DFT results

Formula	Symmetry	Theory	N_5d(EF) of Hg in states/(eV·Hg atom)	N_5s(EF) of Sn in states/(eV·Sn atom)	N_5p(EF) of Sn in states/(eV·Sn atom)	N_5p(EF) of I in states/(eV·I atom)
SnHg2I2	Cmmm	r²SCAN+rVV10	0.002	0.032	0.12	0.027